Q: What does r²SCAN give for MnRh3Ga2 (space group P-3m1)?
A: The 11 component of the elastic stiffness tensor in Voigt notation is 334 GPa, the 12 component of the elastic stiffness tensor in Voigt notation is 141 GPa, the 13 component of the elastic stiffness tensor in Voigt notation is 132 GPa, the 33 component of the elastic stiffness tensor in Voigt notation is 343 GPa, the 44 component of the elastic stiffness tensor in Voigt notation is 89.9 GPa and the 14 component of the elastic stiffness tensor in Voigt notation is -12.3 GPa.

Q: What does r2SCAN+rVV10 and r2SCAN give for Ag2 Al1 Sc1 Te4 (space group I-4)?
A: The 16 component of the elastic stiffness tensor in Voigt notation is -0.1 GPa.

Q: What does r²SCAN give for Pt2 Si3 Y2 (space group Cmcm)?
A: The 11 component of the elastic stiffness tensor in Voigt notation is 216 GPa, the 12 component of the elastic stiffness tensor in Voigt notation is 79.7 GPa, the 13 component of the elastic stiffness tensor in Voigt notation is 91.5 GPa, the 22 component of the elastic stiffness tensor in Voigt notation is 268 GPa, the 23 component of the elastic stiffness tensor in Voigt notation is 83.6 GPa and the 33 component of the elastic stiffness tensor in Voigt notation is 287 GPa.

Q: What does r2SCAN+rVV10 give for Mo1 Nb1 Te4 (space group Pm)?
A: The 44 component of the elastic stiffness tensor in Voigt notation is 18.4 GPa, the 55 component of the elastic stiffness tensor in Voigt notation is 17.1 GPa, the 66 component of the elastic stiffness tensor in Voigt notation is 43.8 GPa, the 15 component of the elastic stiffness tensor in Voigt notation is -4.0 GPa, the 25 component of the elastic stiffness tensor in Voigt notation is 3.7 GPa and the 35 component of the elastic stiffness tensor in Voigt notation is 0.0 GPa.